DFT results

Formula, Symmetry, Case, Theory, Remark, Result
beta-Si3N4, -, complex formed by a silicon-on-nitrogen antisite and a hafnium-for-silicon substitution, HSE06 hybrid DFT, Hf_Si–Si_N(+3) may not be converged, metastable (2+/3+) charge transition level above the VBM 1.82 eV; metastable (2+/3+) charge transition level below the CBM 3.95 eV
sinoite (Si2N2O), -, complex formed by hydrogen in an interstitial position and a phosphorus-for-silicon substitution, HSE06 hybrid DFT, -, metastable (0/+) charge transition level above the VBM 1.79 eV; metastable (0/+) charge transition level below the CBM 4.82 eV; metastable (-/0) charge transition level above the VBM 5.58 eV; metastable (-/0) charge transition level below the CBM 1.03 eV; metastable (2-/-) charge transition level above the VBM 4.92 eV; metastable (2-/-) charge transition level below the CBM 1.68 eV
A-type La2O3, -, complex formed by a germanium-for-lanthanum substitution and a germanium-for-lanthanum substitution, HSE06 hybrid DFT, some electrons of Ge_La–Ge_La(-4) may be the host's own; Ge_La–Ge_La(-4) may not be converged; the host may rearrange around Ge_La–Ge_La(-4), metastable (4-/3-) charge transition level above the VBM 4.14 eV; metastable (4-/3-) charge transition level below the CBM 1.17 eV
monoclinic ZrO2, P21/c, Nb on Zr's site next to Sr on Zr's site, HSE06 hybrid DFT, the host may rearrange around Nb_Zr–Sr_Zr(+1), metastable (0/+) charge transition level above the VBM 1.20 eV; metastable (0/+) charge transition level below the CBM 4.01 eV
wurtzite AlN, -, complex formed by an aluminum vacancy and a magnesium-for-aluminum substitution, PBE0, Mg_Al–v_Al can rearrange into a lower defect, metastable (0/+) charge transition level above the VBM 0.69 eV
bixbyite In2O3, Ia-3, interstitial O next to interstitial O, r2SCAN meta-GGA, -, metastable (2-/-) charge transition level above the VBM 1.36 eV
wurtzite GaN, P63mc, B on Ga's site next to interstitial Ga, HSE06 hybrid DFT, B_Ga–Ga_i(+3) has rearranged away from the named sites, metastable (2+/3+) charge transition level above the VBM 2.61 eV; metastable (2+/3+) charge transition level below the CBM 0.59 eV
HfZrO4, Pc, "Ti on Hf's site next to interstitial H, an ordered alloy", HSE06 hybrid DFT, -, metastable (-/0) charge transition level above the VBM 4.63 eV; metastable (-/0) charge transition level below the CBM 0.95 eV; metastable (2-/-) charge transition level above the VBM 3.87 eV; metastable (2-/-) charge transition level below the CBM 1.71 eV
ZrSiO4, I41/amd, complex formed by a nitrogen-for-oxygen substitution and an aluminum-for-silicon substitution, r2SCAN meta-GGA, the host may rearrange around Al_Si–N_O(+2), metastable (+/2+) charge transition level above the VBM 2.01 eV
indium gallium zinc oxide (InGaZnO4), P2/m, "complex formed by an oxygen vacancy and a hafnium-for-indium substitution, an ordered alloy", r2SCAN meta-GGA, -, metastable (2+/3+) charge transition level above the VBM 1.65 eV; metastable (+/2+) charge transition level above the VBM 1.26 eV
tetragonal rutile SnO2, -, complex formed by a nitrogen-for-oxygen substitution and an indium-for-tin substitution, r2SCAN meta-GGA, -, metastable (2+/3+) charge transition level above the VBM 0.74 eV; metastable (+/2+) charge transition level above the VBM 0.40 eV; metastable (0/+) charge transition level above the VBM 0.35 eV; metastable (-/0) charge transition level above the VBM 0.47 eV
monoclinic HfO2, P21/c, F on O's site next to Mg on Hf's site, HSE06 hybrid DFT, the host may rearrange around F_O–Mg_Hf(+1), metastable (0/+) charge transition level above the VBM 1.40 eV; metastable (0/+) charge transition level below the CBM 4.29 eV
corundum (Al2O3), -, complex formed by a native oxygen interstitial and a fluorine-for-oxygen substitution, r2SCAN meta-GGA, the host may rearrange around F_O–O_i(+1); F_O–O_i(0) has rearranged away from the named sites, metastable (0/+) charge transition level above the VBM 2.20 eV
zinc-blende InP, F-43m, C on P's site next to a vacancy of In, r2SCAN meta-GGA, C_P–v_In(+3) can rearrange into a lower defect; C_P–v_In can rearrange into a lower defect, metastable (2+/3+) charge transition level above the VBM -0.16 eV
α-quartz SiO2, P3221, Hf on Si's site next to S on O's site, r2SCAN meta-GGA, -, metastable (-/0) charge transition level above the VBM 6.34 eV
zinc-blende ZnSe, F-43m, complex formed by a zinc vacancy and a nitrogen-for-selenium substitution, HSE06 hybrid DFT, the host may rearrange around N_Se–v_Zn(0); N_Se–v_Zn can rearrange into a lower defect, metastable (-/0) charge transition level above the VBM 0.72 eV; metastable (-/0) charge transition level below the CBM 1.69 eV
cubic Y2O3, -, complex formed by a hafnium-for-yttrium substitution and a germanium-for-yttrium substitution, HSE06 hybrid DFT, -, metastable (+/2+) charge transition level above the VBM 3.76 eV; metastable (+/2+) charge transition level below the CBM 1.90 eV; metastable (0/+) charge transition level above the VBM 2.87 eV; metastable (0/+) charge transition level below the CBM 2.79 eV
B4 ZnO, -, complex formed by a tin-for-zinc substitution and a silicon-for-zinc substitution, HSE06 hybrid DFT, -, metastable (2+/3+) charge transition level above the VBM 1.25 eV; metastable (2+/3+) charge transition level below the CBM 1.28 eV
anatase TiO2, I41/amd, Mg on Ti's site next to interstitial H, r2SCAN meta-GGA, -, metastable (-/0) charge transition level above the VBM 0.18 eV
beta-Ga2O3, -, complex formed by an oxygen vacancy and a lithium-for-gallium substitution, r2SCAN meta-GGA, -, metastable (2-/-) charge transition level above the VBM 2.01 eV
cubic CdTe, -, complex formed by a sodium-for-cadmium substitution and a silver-for-cadmium substitution, r2SCAN meta-GGA, -, metastable (-/0) charge transition level above the VBM 0.21 eV; metastable (2-/-) charge transition level above the VBM 0.48 eV
zinc-blende GaP, F-43m, S on P's site next to S on P's site, r2SCAN meta-GGA, -, metastable (+/2+) charge transition level above the VBM 1.57 eV